Calculated properties

| Formula | Symmetry | System | Functional | Remark | Deepest defect level from the nearest band edge (DD-RSH-CAM) [eV] | DD-RSH-CAM donor level of Hi below the conduction band minimum [eV] |
|---|---|---|---|---|---|---|
| MgHg3S4 | P-43m | H in an interstitial position (H_i) | a hydrogen-like model (on r2SCAN+rVV10's band mass) | a hydrogen-like estimate | 0.01 | 0.01 |